Simulation summary

r2SCAN+rVV10 run on InSb finished: average linear CTE at 100 K = 2.7 ×10⁻⁶ K⁻¹, average linear CTE at 200 K = 4.6 ×10⁻⁶ K⁻¹, average linear CTE at 300 K = 5.0 ×10⁻⁶ K⁻¹, average linear CTE at 400 K = 5.2 ×10⁻⁶ K⁻¹, average linear CTE at 500 K = 5.2 ×10⁻⁶ K⁻¹, average linear CTE at 700 K = 5.3 ×10⁻⁶ K⁻¹; vs measured: linear thermal expansion coefficient = 4.9 10⁻⁶/K (293 to 333 K)
r2SCAN+U+rVV10 shifted to the HSE06 gap run on Mn3VBr8 (R-3m, No. 166) finished: refractive index extrapolated to infinite wavelength = 1.95, ε_∞ = 3.81, real refractive index (589 nm) = 2.00, birefringence in the long-wavelength limit = 0.052, birefringence value (Δn) at λ = 589 nm = 0.060, V_d = 29
DFT (r2SCAN) run on MgAl7 (Fm-3m) finished: V_zz at the Mg nucleus = 0.00 ×10²¹ V/m²
DFT (r2SCAN) run on Cu8SF6 (R-3, No. 148) finished: lowest Γ-point phonon frequency excluding acoustic modes (imaginary reported as negative) = 54.07 cm^-1
DFT (r2SCAN) run on hexagonal CrSi2, (0001)-plane biaxial strain: -3%, cell clamped out of plane finished: lowest Γ-point phonon frequency excluding acoustic modes (imaginary reported as negative) = 216.4 cm^-1
DFT (r2SCAN) run on SrPt2SnSi (P4/nmm, No. 129) finished: ΔH_f = -0.93 eV/atom
r2SCAN shifted to the HSE06 gap run on YCoH4 (Cmcm, No. 63) finished: refractive index extrapolated to infinite wavelength = 2.91, ε_∞ = 8.44, real refractive index (589 nm) = 3.44, birefringence in the long-wavelength limit = 0.069, birefringence value (Δn) at λ = 589 nm = 0.363, direct absorption edge (α = 1 μm⁻¹) = 2.08 eV
r2SCAN+rVV10 run on C5H5BrN2 (P21/c) finished: elastic constant C46 = 1.3 GPa
DFT (r2SCAN) run on SrBiCuS3 (Pnma, No. 62) finished: low-frequency dielectric constant = 39.2
DFT (r2SCAN) run on Au6Al2Ge (C2/m, No. 12) finished: color coordinate L* = 87, CIELAB red-green coordinate a* = 1, b* (CIELAB color) = 4, chroma (C*_ab) = 4
DFT (r2SCAN) run on YSn3 (Amm2, No. 38) finished: cell volume per atom = 27.0 Å3/atom
r2SCAN+rVV10 run on CsGdZnTeSe2 (Cmcm, No. 63) finished: energy separation to the next valence band of the same spin = 0.07 eV
r2SCAN+rVV10 run on Nb3WTe7Se (R3m, No. 160) finished: average Bader volume of Nb = 15.7 Å3, average Bader volume of W = 16.8 Å3, average Bader volume of Te = 32.3 Å3, average Bader volume of Se = 26.8 Å3
DFT (r2SCAN) run on La3Pd2Zn2Ge4 (Immm) finished: magnitude of the Zn quadrupole coupling constant = 8.38 MHz, highest Zn NQR frequency = 2.42 MHz
r2SCAN+U run on KMgUBr6 (P-31c) finished: number of electrons in occupied 3p states per K atom = 6.0, DOS-weighted average of E − E_VBM over occupied K 3p states = -14.08 eV, number of electrons in occupied 6d states per U atom = 1.7, number of electrons in occupied 5f states per U atom = 3.2, DOS-weighted average of E − E_VBM over occupied U 5f states = -0.06 eV, number of electrons in occupied 4p states per Br atom = 5.5
DFT (r2SCAN) run on W2MoB (Cmcm, No. 63) finished: DOS(E_F) = 0.51 per eV per atom
DFT (r2SCAN) run on ordered ZrSb0.5As0.5 (P63/mmc, No. 194) finished: shear modulus μ = 63.6 GPa, modulus of elasticity = 161 GPa, negative ratio of transverse to axial strain = 0.26, crystallographic density D_x = 7.03 g cm⁻³, bulk modulus of elasticity = 113 GPa, universal anisotropy index A^U = 0.99
r2SCAN+rVV10 run on RbAuZrTe3 (P21/m, No. 11) finished: average Bader volume of Rb = 28.2 Å3, average Bader volume of Au = 24.4 Å3, average Bader volume of Zr = 14.8 Å3, average Bader volume of Te = 40.7 Å3
DFT (r2SCAN) run on YCuAu4Ga2 (R-3m, No. 166) finished: unscreened Drude ħω_p = 5.97 eV, minimum unscreened plasma energy over polarizations = 4.09 eV, lowest plasmon energy = 12.42 eV, Q_LSP (−ε′/ε″) at 633 nm = 1.2, percentage of solar radiation absorbed by an opaque slab = 29 %, daylight transmittance of a 10 nm film = 33 %
r2SCAN + SOC run on SrCuScTe2S (Cmcm, No. 63), mobile holes (h⁺) (remark: The undoped crystal's own electrons and holes change the coefficient by 10 μV/K or more up to 10¹⁸ per cm³ at 600 K and up to 10¹⁹ at 900 K, and the second set's often at heavier doping and lower temperature too. Those values hang on the gap, and on giving electrons and holes the same relaxation time. r2SCAN usually makes a gap too narrow. HSE06 gives these bands a gap of 0.90 eV) finished: highest power factor normalised by the relaxation time at 300 K with a Seebeck coefficient of magnitude no less than 100 microvolts per K = 3.6 ×10¹⁰ W/(m K² s)
r2SCAN+rVV10 run on PuPS4 (P-1, No. 2) finished: energy above hull (E_hull) = 5 meV/atom, cohesive energy = 4.35 eV/atom, crystallographic density D_x = 4.62 g cm⁻³, formation enthalpy with spin-orbit coupling = -1.076 eV/atom
r2SCAN with HSE06 band edges run on FeAsS (P21/c), Fe vacancy, in the growth that favours it most (remark: further charges may be stable) finished: energy of defect formation with the Fermi level at the gap centre = 2.62 eV
r2SCAN+U run on Co3P6O20 (C2221, No. 20) finished: hole effective density of states (Nv) at 300 K = 1.2e+20 per cm³, energy separation to the next valence band of the same spin = 0.00 eV, energy spacing ΔE between the α- and β-spin valence-band tops = 0.09 eV
rVV10 run on ordered HfS1.5Se0.5 (Pm, No. 6) finished: lowest Γ-point phonon frequency excluding acoustic modes (imaginary reported as negative) = 53.81 cm^-1